PBEsol gives CdB2PbO6 (R-3) a unit cell volume (hexagonal axes, Z = 3) of 338.8 Å³.
r2SCAN+SOC gives K₂AcLaSe₄ (P2/m, no. 10) a unit cell volume (8 atoms) of 268.4 Å³.
r2SCAN+D3(BJ) gives Hf₂TiTe₆ (P-3m1, no. 164) a unit cell volume of 264.2 Å³ and a number of atoms in the cell of 9.
r²SCAN gives Ba₂₄PoTe₁₅O₇₂ (P3m1, no. 156) a unit cell volume of 1724 Å³, a number of formula units Z of 1 and a volume per atom of 15.39 Å³.